DFT results

With r2SCAN, we obtain for TiTaIn2 in P4/mmm a g(EF) of 0.46 per eV per atom.

With r2SCAN, we obtain for ZnBeO2 in Pna2_1 (temperature: 300) a lattice contribution to the c-axis thermal conductivity at 300 K from Boltzmann transport theory at the r2SCAN level of 24.21 W/m-K.

With r2SCAN, we obtain for TaMn2Ga5 in I4/mmm a g(EF) of 0.41 per eV per atom.

Calculations on PdBr3 in C2/c with HSE06 yield a calculated VBM–CBM gap of 1.03 eV.

Calculations on Ag6BiF12 in P-1 with r2SCAN yield a mean force-constant self-term for Ag of 118 N/m, a mean force-constant self-term for Bi of 207 N/m and a mean force-constant self-term for F of 65 N/m.

Calculations on TiNi2As2 in P-3m1 with PET-OMat-S (machine-learned potential) yield a lowest Γ-point phonon frequency excluding acoustic modes (imaginary reported as negative) of 103.7 cm-1.

With r2SCAN, we obtain for CuIn3P2S2 in P-4m2 (T/K = 600) an ω at 50% κph accumulation (100 nm grains) of 49 cm-1 and an ω at 90% κph accumulation (100 nm grains) of 96 cm-1.

Calculations on In4Sn3Bi2 in C2/m with r²SCAN+rVV10 yield a worst-axis ρ0λ of 16.6 ×10⁻¹⁶ Ω m².